Calculated properties

According to DFT (r2SCAN), Y3Ag4Ga2 (space group C2/m) has a number of electrons in occupied 4p states per Ga atom of 2.7 and a gallium 4p band centre (filled states only, Fermi level at zero) of -2.06 eV.
At the DFT (r2SCAN) level, Sr2Au3P (space group #69) shows a number of electrons in occupied 5d states per Au atom of 9.8, a gold 5d band centre (filled states only, Fermi level at zero) of -4.86 eV, a number of electrons in occupied 3p states per P atom of 4.4 and a phosphorus 3p band centre (filled states only, Fermi level at zero) of -3.26 eV.
According to DFT (r2SCAN), Hg3ZrS2F6 (space group #164) has a number of electrons in occupied 2p states per F atom of 5.6 and a centroid of the occupied F 2p PDOS (E_VBM = 0) of -2.35 eV.
According to r²SCAN+U+rVV10, Rb3V2Cl9 (space group #194) has a number of electrons in occupied 4p states per Rb atom of 6.0, a centroid of the occupied Rb 4p PDOS (E_VBM = 0) of -9.66 eV, a number of electrons in occupied 3d states per V atom of 3.4, a centroid of the occupied V 3d PDOS (E_VBM = 0) of -2.12 eV, a number of electrons in occupied 3p states per Cl atom of 5.5 and a centroid of the occupied Cl 3p PDOS (E_VBM = 0) of -2.65 eV.
According to r²SCAN+U, CoMn3O8 (space group #166) has a number of electrons in occupied 3d states per Co atom of 6.9, a centroid of the occupied Co 3d PDOS (E_VBM = 0) of -3.25 eV, a number of electrons in occupied 3d states per Mn atom of 4.8, a centroid of the occupied Mn 3d PDOS (E_VBM = 0) of -3.64 eV, a number of electrons in occupied 2p states per O atom of 4.8 and a centroid of the occupied O 2p PDOS (E_VBM = 0) of -2.67 eV.
At the r²SCAN+rVV10 level, Sn4SeBr6 (space group #8) shows a number of electrons in occupied 5s states per Sn atom of 1.9, a centroid of the occupied Sn 5s PDOS (E_VBM = 0) of -5.21 eV, a number of electrons in occupied 5p states per Sn atom of 1.5, a number of electrons in occupied 4p states per Se atom of 4.6, a centroid of the occupied Se 4p PDOS (E_VBM = 0) of -1.65 eV and a number of electrons in occupied 4p states per Br atom of 5.3.
At the DFT (r2SCAN) level, La2Mg2Ag9In (space group #21) shows a number of electrons in occupied 5d states per La atom of 2.5, a lanthanum 5d band centre (filled states only, Fermi level at zero) of -2.23 eV, a number of electrons in occupied 4f states per La atom of 0.2, a lanthanum 4f band centre (filled states only, Fermi level at zero) of -2.15 eV, a number of electrons in occupied 4d states per Ag atom of 9.8 and a silver 4d band centre (filled states only, Fermi level at zero) of -5.08 eV.
According to DFT (r2SCAN), ordered ZrGe0.5Si0.5 (space group #11) has a number of electrons in occupied 3p states per Si atom of 2.9 and a silicon 3p band centre (filled states only, Fermi level at zero) of -3.73 eV.
According to DFT (r2SCAN), ScAsO4·H2O (space group #2) has a number of electrons in occupied 3d states per Sc atom of 1.1, a centroid of the occupied Sc 3d PDOS (E_VBM = 0) of -2.73 eV, a number of electrons in occupied 1s states per H atom of 0.4, a centroid of the occupied H 1s PDOS (E_VBM = 0) of -6.63 eV, a number of electrons in occupied 4s states per As atom of 0.5 and a centroid of the occupied As 4s PDOS (E_VBM = 0) of -7.98 eV.
According to DFT (r2SCAN), Cu2MgO3 (space group Pmmn) has a number of electrons in occupied 3d states per Cu atom of 9.3, a centroid of the occupied Cu 3d PDOS (E_VBM = 0) of -2.27 eV, a number of electrons in occupied 2p states per O atom of 5.3 and a centroid of the occupied O 2p PDOS (E_VBM = 0) of -3.70 eV.
At the DFT (r2SCAN) level, YPtAu2 (space group #119) shows a number of electrons in occupied 4d states per Y atom of 2.2, an yttrium 4d band centre (filled states only, Fermi level at zero) of -3.62 eV, a number of electrons in occupied 5d states per Pt atom of 9.1, a platinum 5d band centre (filled states only, Fermi level at zero) of -3.11 eV, a number of electrons in occupied 5d states per Au atom of 9.6 and a gold 5d band centre (filled states only, Fermi level at zero) of -5.15 eV.
At the DFT (r2SCAN) level, Hf2Pd3Cu (space group #99) shows a number of electrons in occupied 5d states per Hf atom of 2.9, a hafnium 5d band centre (filled states only, Fermi level at zero) of -2.70 eV, a number of electrons in occupied 4d states per Pd atom of 9.2, a palladium 4d band centre (filled states only, Fermi level at zero) of -3.45 eV, a number of electrons in occupied 3d states per Cu atom of 9.7 and a copper 3d band centre (filled states only, Fermi level at zero) of -3.10 eV.
At the DFT (r2SCAN) level, CaIrIn3 (space group #62) shows a number of electrons in occupied 5d states per Ir atom of 8.2, an iridium 5d band centre (filled states only, Fermi level at zero) of -2.38 eV, a number of electrons in occupied 5s states per In atom of 1.2, an indium 5s band centre (filled states only, Fermi level at zero) of -5.64 eV, a number of electrons in occupied 5p states per In atom of 2.2 and an indium 5p band centre (filled states only, Fermi level at zero) of -2.99 eV.
According to DFT (r2SCAN), Ba2RhTaO6 (space group #225) has a number of electrons in occupied 2p states per O atom of 5.1 and a centroid of the occupied O 2p PDOS (E_VBM = 0) of -3.47 eV.
According to DFT (r2SCAN), La12InSn3 (space group #123) has a number of electrons in occupied 5p states per In atom of 2.2, an indium 5p band centre (filled states only, Fermi level at zero) of -1.15 eV, a number of electrons in occupied 5s states per Sn atom of 1.3, a tin 5s band centre (filled states only, Fermi level at zero) of -7.09 eV, a number of electrons in occupied 5p states per Sn atom of 2.9 and a tin 5p band centre (filled states only, Fermi level at zero) of -1.87 eV.
At the DFT (r2SCAN) level, La3ZnSn3 (space group C2/m) shows a number of electrons in occupied 5d states per La atom of 2.2, a lanthanum 5d band centre (filled states only, Fermi level at zero) of -1.76 eV, a number of electrons in occupied 4f states per La atom of 0.1, a lanthanum 4f band centre (filled states only, Fermi level at zero) of -1.42 eV, a number of electrons in occupied 3d states per Zn atom of 9.9 and a zinc 3d band centre (filled states only, Fermi level at zero) of -7.57 eV.
At the DFT (r2SCAN) level, YGa4Al (space group Pmma) shows a number of electrons in occupied 3p states per Al atom of 1.8 and an aluminum 3p band centre (filled states only, Fermi level at zero) of -4.63 eV.
According to DFT (r2SCAN), CsTlRuF6 (space group #44) has a number of electrons in occupied 4d states per Ru atom of 5.6, a centroid of the occupied Ru 4d PDOS (E_VBM = 0) of -4.01 eV, a number of electrons in occupied 2p states per F atom of 5.6 and a centroid of the occupied F 2p PDOS (E_VBM = 0) of -4.72 eV.
At the r²SCAN+rVV10 level, Ba4AgI2Br (space group #10) shows a number of electrons in occupied 4d states per Ag atom of 9.9, a silver 4d band centre (filled states only, Fermi level at zero) of -4.97 eV, a number of electrons in occupied 5p states per Ba atom of 6.0, a barium 5p band centre (filled states only, Fermi level at zero) of -14.88 eV, a number of electrons in occupied 5p states per I atom of 5.7 and an iodine 5p band centre (filled states only, Fermi level at zero) of -5.39 eV.
At the r²SCAN+rVV10 level, RbKNa2I4 (space group P2/m) shows a number of electrons in occupied 4p states per Rb atom of 6.0, a centroid of the occupied Rb 4p PDOS (E_VBM = 0) of -9.47 eV, a number of electrons in occupied 3p states per K atom of 6.0, a centroid of the occupied K 3p PDOS (E_VBM = 0) of -12.49 eV, a number of electrons in occupied 5p states per I atom of 5.7 and a centroid of the occupied I 5p PDOS (E_VBM = 0) of -0.73 eV.
At the DFT (r2SCAN) level, TlAgHgF6 (space group #102) shows a number of electrons in occupied 5d states per Hg atom of 9.9, a mercury 5d band centre (filled states only, Fermi level at zero) of -5.31 eV, a number of electrons in occupied 2p states per F atom of 5.6 and a fluorine 2p band centre (filled states only, Fermi level at zero) of -4.07 eV.
According to DFT (r2SCAN), PtAu3Sn6 (space group #14) has a number of electrons in occupied 5d states per Pt atom of 9.0, a platinum 5d band centre (filled states only, Fermi level at zero) of -3.89 eV, a number of electrons in occupied 5d states per Au atom of 9.6, a gold 5d band centre (filled states only, Fermi level at zero) of -5.17 eV, a number of electrons in occupied 5s states per Sn atom of 1.6 and a tin 5s band centre (filled states only, Fermi level at zero) of -7.13 eV.
At the r²SCAN+rVV10 level, La3PtBi (space group Pnma) shows a number of electrons in occupied 6s states per Bi atom of 1.6, a bismuth 6s band centre (filled states only, Fermi level at zero) of -10.85 eV, a number of electrons in occupied 6p states per Bi atom of 3.6 and a bismuth 6p band centre (filled states only, Fermi level at zero) of -2.38 eV.
At the DFT (r2SCAN) level, La2Pt2Ga (space group #15) shows a number of electrons in occupied 4s states per Ga atom of 1.2, a gallium 4s band centre (filled states only, Fermi level at zero) of -6.55 eV, a number of electrons in occupied 4p states per Ga atom of 2.2 and a gallium 4p band centre (filled states only, Fermi level at zero) of -2.50 eV.